First-principles data

mBEEF gives NbCr (No. 221) a unit-cell volume (2 atoms) of 28.71 Å³.
SevenNet-0+D3(BJ) (machine-learned potential) gives AgSrSb (No. 194) a unit-cell volume (Z = 2) of 164.1 Å³.
r²SCAN gives ThHfZrN4 (Cmc21) a unit cell volume of 376.3 Å³ and a number of formula units Z of 4.
PBEsol gives ErNi3Si2 (P6/mmm) a cell volume (Z = 1) of 80.55 Å³ and a volume per atom of 13.42 Å³.
r²SCAN+rVV10 gives BeS (No. 164) a cell volume of 63.24 Å³ and a number of atoms in the cell of 4.
r²SCAN gives MgAu2 (Cmcm) a unit cell volume (12 atoms) of 209.9 Å³.
PBEsol predicts that Ir2In2O7 (No. 227) has a volume of the unit cell (88 atoms) of 1003 Å³ and a volume per atom of 11.40 Å³.
PBEsol predicts that Al2Cu3Ni (No. 164) has a unit cell volume of 74.11 Å³ and a number of formula units Z of 1.
r²SCAN predicts that Au4Mn (No. 139) has a unit-cell volume (Z = 2) of 171.3 Å³.
r²SCAN predicts that Al3As2Sb (No. 156) has a unit cell volume (Z = 2) of 300.1 Å³ and a volume per atom of 25.00 Å³.
r²SCAN gives In2Mg3O6 (No. 160) a volume of the unit cell (hexagonal axes, 33 atoms) of 420.5 Å³.
r²SCAN+U gives PdCoLiF6 (No. 146) a unit-cell volume (hexagonal axes) of 326.7 Å³ and a number of formula units Z of 3.
PBEsol+D3 predicts that CaAuO2 (C2/m) has a cell volume V (16 atoms) of 219.5 Å³.
PET-OMat-S (machine-learned potential) predicts that Hg2Cd3Te5 (No. 44) has a unit cell volume of 732.7 Å³, a number of formula units Z of 2 and a volume per atom of 36.63 Å³.
r²SCAN gives V6Cr3MoAl2 (I4mm) a unit cell volume of 318.0 Å³ and a number of formula units Z of 2.
BLYP predicts that rock-salt LiF has a volume of the conventional unit cell (8 atoms) of 70.06 Å³.